## (100) cubic ScNi surface (space group Pm-3m, #221), outermost layer Sc, subsurface Ni and, on the other side, outermost layer Ni, subsurface Sc
r2SCAN results
average surface energy: 1.98 J/m²
average tensile surface stress (τ11 + τ22)/2: 0.6 N/m

## (10-11) rhombohedral LaIr3 surface (space group R-3m, #166), outermost layer La, subsurface Ir and, on the other side, outermost layer Ir, subsurface La
r2SCAN results
average surface energy: 1.82 J/m²
average tensile surface stress (τ11 + τ22)/2: 3.8 N/m

## (101) orthorhombic YCo2In surface (space group Pmma, #51), outermost layer Co, subsurface In and, on the other side, outermost layer Y, subsurface Co
r2SCAN results
average surface energy: 1.50 J/m²
average tensile surface stress (τ11 + τ22)/2: 1.7 N/m

## (110) orthorhombic Fe14CoGe surface (space group Cmmm, #65), outermost layer Fe3Ge, subsurface 4 Fe and, on the other side, outermost layer 4 Fe, subsurface Fe3Co
r2SCAN results
average surface energy: 2.40 J/m²
average tensile surface stress (τ11 + τ22)/2: 2.3 N/m

## SrPtAuAl5 (space group Imm2), (011) surface, ending in Al over Au and, on the other side, ending in Sr over Al and Pt
r2SCAN results
average surface energy: 1.36 J/m²
average tensile surface stress (τ11 + τ22)/2: 1.0 N/m

## (40-1) monoclinic CrTi2S6 surface (space group C2/m, #12), outermost layer S, subsurface Cr and, on the other side, outermost layer S, subsurface Ti
r2SCAN+rVV10 results
average surface energy: 0.40 J/m²
average tensile surface stress (τ11 + τ22)/2: 0.2 N/m

## (01-12) 51R-SiC surface, outermost layer a half layer of Si2C2, subsurface Si2C2 and Si3C3
r2SCAN results
average surface energy: 3.33 J/m²
average tensile surface stress (τ11 + τ22)/2: -0.2 N/m
measured: SiC (hexagonal, P63mc): mean surface energy = 3 J/m²

## (100) tetragonal ordered Ta0.5Nb0.5Mn surface (space group P4/mmm, #123), outermost layer 2 Mn, subsurface TaNb and, on the other side, outermost layer TaNb, subsurface 2 Mn
r2SCAN results
average surface energy: 3.76 J/m²
average tensile surface stress (τ11 + τ22)/2: 2.5 N/m

## (10-11) rhombohedral ZnSnSbAs surface (space group R3m, #160), outermost layer Sb, subsurface Sn and, on the other side, outermost layer Zn, subsurface As
r2SCAN+rVV10 results
average surface energy: 0.87 J/m²
average tensile surface stress (τ11 + τ22)/2: 1.2 N/m

## (011) orthorhombic LaAuGa surface (space group Imm2, #44), outermost layer Au, subsurface La and, on the other side, outermost layer LaGa, subsurface Au
r2SCAN results
average surface energy: 0.90 J/m²
average tensile surface stress (τ11 + τ22)/2: 1.0 N/m

## (10-11) lonsdaleite Si surface, outermost layer Si, subsurface Si
r2SCAN results
average surface energy: 1.59 J/m²
average tensile surface stress (τ11 + τ22)/2: 0.8 N/m
measured: Si (Fd-3m): surface energy = 1.23 J/m² ({111} implied)

## (011) orthorhombic NbReSi surface (space group Ima2, #46), outermost layer a half layer of Nb, subsurface 2 Nb and, on the other side, outermost layer a half layer of Nb, subsurface Nb and 2 Si
r2SCAN results
average surface energy: 2.97 J/m²
average tensile surface stress (τ11 + τ22)/2: 3.0 N/m

## (10-11) hexagonal CaCu5 surface (space group P6/mmm, #191), outermost layer Cu, subsurface Cu and Cu and, on the other side, outermost layer CaCu2, subsurface Cu
r2SCAN results
average surface energy: 1.42 J/m²
average tensile surface stress (τ11 + τ22)/2: 1.3 N/m

## Hg5TeSe4 (space group P3m1), (10-10) surface, ending in Hg5Te2Se3 over Hg5Se5 and, on the other side, ending in Hg5Se5 over Hg5Te2Se3
r2SCAN+rVV10 results
average surface energy: 0.24 J/m²
average tensile surface stress (τ11 + τ22)/2: 0.2 N/m

## (001) β-FeSi2 surface, outermost layer Fe, subsurface 2 Si and, on the other side, outermost layer 2 Si, subsurface 2 Fe
r2SCAN results
average surface energy: 2.35 J/m²
average tensile surface stress (τ11 + τ22)/2: 1.1 N/m

## (11-20) hexagonal YMgZn surface (space group P-62m, #189), outermost layer 2 Mg, subsurface 3 Zn and, on the other side, outermost layer Mg, subsurface 2 Y
r2SCAN results
average surface energy: 1.16 J/m²
average tensile surface stress (τ11 + τ22)/2: 0.9 N/m